Computed values

- orthorhombic CdNi<sub>2</sub>Ca<sub>2</sub> in Immm, #71: r2SCAN root-mean-square Fermi velocity 5.43 10⁵ m/s, plasma frequency along a 4.66 eV, plasma frequency along b 4.69 eV, plasma frequency along c 4.08 eV